Computed values

Pt₂Si(101)/Nb(110) interface, coincidence cell 2 by r2SCAN+rVV10 -> work of separation W_sep 3.85 J m-2, d_min (film–substrate) 2.56 angstrom, contact potential difference 0.361 eV
Mg₃N₄SrTi [No. 88], vanadium atom occupying a Mg lattice site, Wyck. 16f, x/a = 0.02, y/b = 0.41, z/c = 0.06 by r2SCAN with HSE06 band edges -> zero-phonon energy for electron capture at a centre of charge +3 1.88 eV, relaxation energy E_rel (electron capture, initial charge +3) 0.64 eV, mean phonon energy Eph for capture of an electron by the +3 charge state 79 meV, S (Huang–Rhys, lower bound) for e⁻ capture at q = +3 8.2, classical CC-diagram barrier to nonradiative electron trapping by a defect of charge +3 0.59 eV, emission maximum assuming radiative electron capture by a center of charge +3 1.24 eV
amorphous Hf57Mg43 oxide by r2SCAN+rVV10 (remark: a learned potential made the glass) -> density 7.46 g/cm³
MgNi₂O₃ [No. 164] by r2SCAN+U -> valence-band hole effective mass within the ab plane 2.3 mₑ, effective mass of holes in the c direction 3.9 mₑ
Mg₃N₆TiZr₂ [No. 12] by HSE06 + SOC -> intrinsic carrier conc. (T = 900 K) 2.8e+15 cm^-3
BiN₂Sc₄Sn [No. 187] by r²SCAN -> Bi 6s electron count per atom (filled states) 1.7, band center ε_6s − EF of occupied Bi states -11.95 eV, Bi 6p electron count per atom (filled states) 3.5, band center ε_6p − EF of occupied Bi states -3.70 eV, N 2p electron count per atom (filled states) 4.2, band center ε_2p − EF of occupied N states -4.39 eV
AgGa₇Sr₂ [No. 115] by r²SCAN -> density 6.09 g/cm³
AsS₃Sc₆ [No. 11] by r²SCAN -> D(EF) 0.57 per eV per atom
YBiV2O8 [I-4m2], at 600 K by r²SCAN -> a-axis lattice thermal conductivity 1.7 W/m·K, phonon thermal conductivity along b 1.7 W/m·K, c-axis lattice thermal conductivity 2.4 W/m·K
BaIn₂NiPt [No. 129] by r²SCAN -> real part of the dielectric function at 633 nm -9.5, imaginary permittivity ε″ at 633 nm 15
double perovskite GdMgNaO₆W by r²SCAN -> rms atomic displacement of sodium per Cartesian direction at 298 K 0.116 angstrom, rms atomic displacement of gadolinium per Cartesian direction at 298 K 0.068 angstrom, rms atomic displacement of magnesium per Cartesian direction at 298 K 0.070 angstrom, rms atomic displacement of tungsten per Cartesian direction at 298 K 0.056 angstrom, rms atomic displacement of oxygen per Cartesian direction at 298 K 0.080 angstrom
AsFHfO₄ [No. 12] by r2SCAN shifted to the HSE06 gap -> threshold energy for direct absorption of 1 per micrometer 6.98 eV, calculated absorption onset energy minus bandgap 0.18 eV, threshold energy for direct absorption of 10 per micrometer 7.36 eV, absorption coefficient at 589 nm from direct transitions 0.00 per μm, ideal PCE at 0.5 μm absorber thickness (direct transitions only) 0.0 %
IrScSi₃ [No. 107] by HSE06 -> ΔHf -0.71 eV/atom
Hf₂Ir₅Si₃ [No. 36] by r²SCAN -> atomic volume 15.0 Å3/atom
Na3Bi [P-3c1] by r2SCAN+rVV10 -> effective mass of electrons in the (001) plane 0.048 mₑ, me* along c 0.070 mₑ
ordered Ba₀.₇₅Sr₀.₂₅Te [No. 65], at T = 600 K by r2SCAN+rVV10 -> phonon thermal conductivity 2.8 W/m·K, lattice thermal conductivity κ_pure of isotopically pure material 2.8 W/m·K, lattice thermal conductivity κL for 100 nm grains 2.2 W/m·K, thermal diffusivity due to phonons 2.8 mm²/s, heat capacity at constant volume (Cv) 0.99 MJ/(m³ K), anharmonic phonon linewidth as a percentage of phonon frequency (weighted by heat capacity) 2.6